Calculated properties

Sr2Ag5Al5 in Pmmm by r2SCAN -> atomic volume 20 Å³/atom